Simulation summary

| formula | space group | theory | cell volume V (Z = 1) [Å³] |
|---|---|---|---|
| tetragonal Cs2LaTa2O8 | P4/mmm | PBE | 236.2 |